- Hf2Se3Te [Pm]: rVV10 volume of the unit cell 164.3 Å³, number of formula units Z 1
- SrLa2P [R3m]: r²SCAN volume of the conventional unit cell (hexagonal axes) 483.5 Å³, number of atoms in the cell 12, volume per atom 40.29 Å³
- CoRhAl3 [P3m1]: r²SCAN unit cell volume (5 atoms) 71.73 Å³
- SrTiN2 [P4/nmm]: r²SCAN unit cell volume 115.9 Å³, number of formula units Z 2, volume per atom 14.49 Å³
- PbP [Fm-3m]: r²SCAN volume of the conventional unit cell 192.0 Å³, number of atoms in the cell 8
- Hf4Ti2SiGeO16 [Pmmm]: GGA-PBE unit cell volume 272.1 Å³, number of atoms in the cell 24
- Sr2TiSnO6 [P4/mbm]: r²SCAN unit-cell volume (20 atoms) 252.5 Å³
- GeBiSe3 [R-3]: LDA cell volume V (hexagonal axes) 776.4 Å³, number of atoms in the cell 30
- La2ZrTiSi2 [P-4m2]: r²SCAN volume of the conventional unit cell 143.7 Å³, number of formula units Z 1, volume per atom 23.95 Å³
- Ti3Mo2Ni [P4/mmm]: PET-OMat-S (machine-learned potential) volume of the conventional unit cell (6 atoms) 90.66 Å³, volume per atom 15.11 Å³
- AlSiSb [P3m1]: HSE unit cell volume 156.7 Å³, number of formula units Z 2, volume per atom 26.11 Å³
- In2PAs [Cm]: GGA-PBE unit cell volume (24 atoms) 667.4 Å³